First-principles data

r2SCAN+rVV10 run on Sn₂In₂CuAgS₈ (C222₁) finished: magnetic moment = 0.00 μB/formula unit
DFT-LDA run on SnCoSc (Fmmm) finished: magnetic moment = 0.00 μB/formula unit
vdW-DF run on Mn2FeSi (I4/mmm) (remark: doubtful) finished: magnetic moment = 2.00 μB/formula unit
r2SCAN+rVV10 run on NiAs-type SnIr (P6₃/mmc) finished: magnetic moment = 0.00 μB/formula unit
r2SCAN meta-GGA run on SnY₂Na₂Te₅ (R3m) finished: magnetic moment = 0.00 μB/formula unit
r2SCAN meta-GGA run on Co₆Ge (C2/m) finished: magnetic moment = 10.83 μB/formula unit
HSE06 hybrid DFT run on CaAl2H8 (P21/c) finished: magnetic moment = 0.00 μB/formula unit
mBEEF run on Sc5Co4Pb (P4/mmm) (remark: another spin order may be lower) finished: magnetic moment = 1.34 μB/formula unit
r2SCAN meta-GGA run on Ti₂ZrBa₃N₆ (Pmmn) finished: magnetic moment = 0.00 μB/formula unit
r2SCAN meta-GGA run on NbZr₄Te₄ (I4/m) finished: magnetic moment = 0.00 μB/formula unit
r2SCAN+U run on UNaRbCl₆ (P3̄1c) finished: magnetic moment = 2.00 μB/formula unit
GGA-PBE run on CrPrGe₃ (P6₃/mmc) (remark: 4f moments left out) finished: magnetic moment = 1.41 μB/formula unit